{"formula": "LaCuZnP2", "sg": "P3m1", "xc": "HSE06 + SOC", "300 K conductivity-to-relaxation-time ratio (undoped) [×10¹⁸ per Ω m s]": 0.00022, "600 K conductivity-to-relaxation-time ratio (undoped) [×10¹⁸ per Ω m s]": 0.070, "900 K conductivity-to-relaxation-time ratio (undoped) [×10¹⁸ per Ω m s]": 0.62}
{"formula": "Bi2TeS2", "sg": "R3m", "xc": "HSE06 + SOC", "300 K conductivity-to-relaxation-time ratio (undoped) [×10¹⁸ per Ω m s]": 0.0026, "600 K conductivity-to-relaxation-time ratio (undoped) [×10¹⁸ per Ω m s]": 0.15, "900 K conductivity-to-relaxation-time ratio (undoped) [×10¹⁸ per Ω m s]": 0.75}
{"formula": "CuPtGaO4", "sg": "Imma", "xc": "r2SCAN + SOC", "remark": "The undoped crystal's own electrons and holes change the coefficient by 10 μV/K or more up to 10¹⁹ per cm³ at 600 K and up to 10²⁰ at 900 K, and the second set's often at heavier doping and lower temperature too. Those values, of which some even have their sign reversed, hang on the gap, and on giving electrons and holes the same relaxation time. r2SCAN usually makes a gap too narrow. HSE06 gives these bands a gap of 1.43 eV; The holes are so heavy that they may hop rather than move in bands, which the calculation assumes", "intrinsic a-axis conductivity per unit relaxation time (σa/τ) at room temperature [×10¹⁸ per Ω m s]": 0.00037, "intrinsic a-axis conductivity per unit relaxation time (σa/τ) at T = 600 K [×10¹⁸ per Ω m s]": 0.12, "intrinsic a-axis conductivity per unit relaxation time (σa/τ) at T = 900 K [×10¹⁸ per Ω m s]": 1.1, "intrinsic σ/τ along b at room temperature [×10¹⁸ per Ω m s]": 0.00021, "intrinsic σ/τ along b at 600 K [×10¹⁸ per Ω m s]": 0.076, "intrinsic σ/τ along b at 900 K [×10¹⁸ per Ω m s]": 0.73}
{"formula": "Cu2ZrTe3", "sg": "C2/m", "xc": "HSE06 + SOC", "conductivity-to-relaxation-time ratio (undoped, most conductive direction, 300 K) [×10¹⁸ per Ω m s]": 0.10, "conductivity-to-relaxation-time ratio (undoped, most conductive direction, 600 K) [×10¹⁸ per Ω m s]": 1.6, "conductivity-to-relaxation-time ratio (undoped, most conductive direction, 900 K) [×10¹⁸ per Ω m s]": 4.8, "second-highest principal conductivity over scattering time at room temperature without doping [×10¹⁸ per Ω m s]": 0.022, "second-highest principal conductivity over scattering time at 600 K without doping [×10¹⁸ per Ω m s]": 0.35, "second-highest principal conductivity over scattering time at 900 K without doping [×10¹⁸ per Ω m s]": 1.1}
{"formula": "MgZnSi2As4", "sg": "I-4", "xc": "HSE06 + SOC", "intrinsic a-axis conductivity per unit relaxation time (σa/τ) at T = 900 K [×10¹⁸ per Ω m s]": 9.9e-05, "undoped electrical conductivity over relaxation time along the c axis at 900 K [×10¹⁸ per Ω m s]": 8.7e-05}
{"formula": "BaZnSi", "sg": "P63/mmc", "xc": "HSE06 + SOC", "intrinsic a-axis conductivity per unit relaxation time (σa/τ) at room temperature [×10¹⁸ per Ω m s]": 93, "intrinsic a-axis conductivity per unit relaxation time (σa/τ) at T = 600 K [×10¹⁸ per Ω m s]": 94, "intrinsic a-axis conductivity per unit relaxation time (σa/τ) at T = 900 K [×10¹⁸ per Ω m s]": 96, "undoped electrical conductivity over relaxation time along the c axis at room temperature [×10¹⁸ per Ω m s]": 28, "undoped electrical conductivity over relaxation time along the c axis at 600 K [×10¹⁸ per Ω m s]": 28, "undoped electrical conductivity over relaxation time along the c axis at 900 K [×10¹⁸ per Ω m s]": 28}
{"formula": "BiInS", "sg": "C2/m", "xc": "r2SCAN + SOC", "remark": "The undoped crystal's own electrons and holes change the coefficient by 10 μV/K or more up to 10¹⁹ per cm³ at 600 K and up to 10¹⁹ at 900 K, and the second set's often at heavier doping and lower temperature too. Those values hang on the gap, and on giving electrons and holes the same relaxation time. r2SCAN usually makes a gap too narrow. HSE06 gives these bands a gap of 0.41 eV", "conductivity-to-relaxation-time ratio (undoped, most conductive direction, 300 K) [×10¹⁸ per Ω m s]": 0.010, "conductivity-to-relaxation-time ratio (undoped, most conductive direction, 600 K) [×10¹⁸ per Ω m s]": 0.55, "conductivity-to-relaxation-time ratio (undoped, most conductive direction, 900 K) [×10¹⁸ per Ω m s]": 2.6, "second-highest principal conductivity over scattering time at room temperature without doping [×10¹⁸ per Ω m s]": 0.0059, "second-highest principal conductivity over scattering time at 600 K without doping [×10¹⁸ per Ω m s]": 0.30, "second-highest principal conductivity over scattering time at 900 K without doping [×10¹⁸ per Ω m s]": 1.3}
{"formula": "AgBiZnO4", "sg": "Imma", "xc": "r2SCAN + SOC", "remark": "The undoped crystal's own electrons and holes change the coefficient by 10 μV/K or more up to 10²¹ per cm³ at 300 K, up to 10²¹ at 600 K and up to 10²¹ at 900 K, and the second set's often at heavier doping and lower temperature too. Those values, of which some even have their sign reversed, hang on the overlap, and on giving electrons and holes the same relaxation time. r2SCAN can close a real gap. HSE06 gives these bands a gap of 0.37 eV; The holes are so heavy that they may hop rather than move in bands, which the calculation assumes", "intrinsic a-axis conductivity per unit relaxation time (σa/τ) at room temperature [×10¹⁸ per Ω m s]": 6.2, "intrinsic a-axis conductivity per unit relaxation time (σa/τ) at T = 600 K [×10¹⁸ per Ω m s]": 11, "intrinsic a-axis conductivity per unit relaxation time (σa/τ) at T = 900 K [×10¹⁸ per Ω m s]": 16, "intrinsic σ/τ along b at room temperature [×10¹⁸ per Ω m s]": 4.5, "intrinsic σ/τ along b at 600 K [×10¹⁸ per Ω m s]": 9.7, "intrinsic σ/τ along b at 900 K [×10¹⁸ per Ω m s]": 16}
{"formula": "Ca3Ir(CN)3", "sg": "P63/m", "xc": "r2SCAN + SOC", "remark": "The undoped crystal's own electrons and holes change the coefficient by 10 μV/K or more up to 10¹⁸ per cm³ at 600 K and up to 10¹⁹ at 900 K, and the second set's often at heavier doping and lower temperature too. Those values, of which some even have their sign reversed, hang on the gap, and on giving electrons and holes the same relaxation time. r2SCAN usually makes a gap too narrow. HSE06 gives these bands a gap of 1.43 eV", "intrinsic a-axis conductivity per unit relaxation time (σa/τ) at T = 600 K [×10¹⁸ per Ω m s]": 0.0019, "intrinsic a-axis conductivity per unit relaxation time (σa/τ) at T = 900 K [×10¹⁸ per Ω m s]": 0.066, "undoped electrical conductivity over relaxation time along the c axis at 600 K [×10¹⁸ per Ω m s]": 0.00074, "undoped electrical conductivity over relaxation time along the c axis at 900 K [×10¹⁸ per Ω m s]": 0.024}
{"formula": "RhBi2", "sg": "P-1", "xc": "HSE06 + SOC", "undoped conductivity-to-relaxation-time ratio in the third most conductive principal direction at room temperature [×10¹⁸ per Ω m s]": 24, "undoped conductivity-to-relaxation-time ratio in the third most conductive principal direction at 600 K [×10¹⁸ per Ω m s]": 29, "undoped conductivity-to-relaxation-time ratio in the third most conductive principal direction at 900 K [×10¹⁸ per Ω m s]": 36}
{"formula": "W7MoSe16", "sg": "P-6m2", "xc": "HSE06 + SOC", "intrinsic a-axis conductivity per unit relaxation time (σa/τ) at T = 900 K [×10¹⁸ per Ω m s]": 0.0024, "undoped electrical conductivity over relaxation time along the c axis at 900 K [×10¹⁸ per Ω m s]": 0.0014}
{"formula": "Ca4In2N", "sg": "I41/amd", "xc": "r2SCAN + SOC", "remark": "The undoped crystal's own electrons and holes change the coefficient by 10 μV/K or more up to 10²⁰ per cm³ at 300 K, up to 10²¹ at 600 K and up to 10²¹ at 900 K, and the second set's often at heavier doping and lower temperature too. Those values hang on the overlap, and on giving electrons and holes the same relaxation time. r2SCAN can close a real gap. HSE06 gives these bands no gap", "intrinsic a-axis conductivity per unit relaxation time (σa/τ) at room temperature [×10¹⁸ per Ω m s]": 170, "intrinsic a-axis conductivity per unit relaxation time (σa/τ) at T = 600 K [×10¹⁸ per Ω m s]": 180, "intrinsic a-axis conductivity per unit relaxation time (σa/τ) at T = 900 K [×10¹⁸ per Ω m s]": 180, "undoped electrical conductivity over relaxation time along the c axis at room temperature [×10¹⁸ per Ω m s]": 41, "undoped electrical conductivity over relaxation time along the c axis at 600 K [×10¹⁸ per Ω m s]": 39, "undoped electrical conductivity over relaxation time along the c axis at 900 K [×10¹⁸ per Ω m s]": 38}
{"formula": "Ca3W2N6", "sg": "I4/mmm", "xc": "r2SCAN + SOC", "remark": "The undoped crystal's own electrons and holes change the coefficient by 10 μV/K or more up to 10²¹ per cm³ at 300 K, up to 10²¹ at 600 K and up to 10²¹ at 900 K, and the second set's often at heavier doping and lower temperature too. Those values hang on the overlap, and on giving electrons and holes the same relaxation time. r2SCAN can close a real gap. HSE06 gives these bands no gap", "300 K conductivity-to-relaxation-time ratio (undoped) [×10¹⁸ per Ω m s]": 98, "600 K conductivity-to-relaxation-time ratio (undoped) [×10¹⁸ per Ω m s]": 98, "900 K conductivity-to-relaxation-time ratio (undoped) [×10¹⁸ per Ω m s]": 100}
{"formula": "Sn5Se7", "sg": "C2/m", "xc": "HSE06 + SOC", "conductivity-to-relaxation-time ratio (undoped, most conductive direction, 300 K) [×10¹⁸ per Ω m s]": 100, "conductivity-to-relaxation-time ratio (undoped, most conductive direction, 600 K) [×10¹⁸ per Ω m s]": 120, "conductivity-to-relaxation-time ratio (undoped, most conductive direction, 900 K) [×10¹⁸ per Ω m s]": 130}
{"formula": "Li2Si", "sg": "R-3m", "xc": "r2SCAN + SOC", "remark": "The undoped crystal's own electrons and holes change the coefficient by 10 μV/K or more up to 10²¹ per cm³ at 300 K, up to 10²¹ at 600 K and up to 10²¹ at 900 K, and the second set's often at heavier doping and lower temperature too. Those values, of which some even have their sign reversed, hang on the overlap, and on giving electrons and holes the same relaxation time. r2SCAN can close a real gap. HSE06 gives these bands no gap", "intrinsic a-axis conductivity per unit relaxation time (σa/τ) at room temperature [×10¹⁸ per Ω m s]": 470, "intrinsic a-axis conductivity per unit relaxation time (σa/τ) at T = 600 K [×10¹⁸ per Ω m s]": 470, "intrinsic a-axis conductivity per unit relaxation time (σa/τ) at T = 900 K [×10¹⁸ per Ω m s]": 460, "undoped electrical conductivity over relaxation time along the c axis at room temperature [×10¹⁸ per Ω m s]": 120, "undoped electrical conductivity over relaxation time along the c axis at 600 K [×10¹⁸ per Ω m s]": 120, "undoped electrical conductivity over relaxation time along the c axis at 900 K [×10¹⁸ per Ω m s]": 120}
{"formula": "TlTmSe2", "sg": "R-3m", "xc": "r2SCAN + SOC", "intrinsic a-axis conductivity per unit relaxation time (σa/τ) at T = 900 K [×10¹⁸ per Ω m s]": 0.0031, "undoped electrical conductivity over relaxation time along the c axis at 900 K [×10¹⁸ per Ω m s]": 0.0071}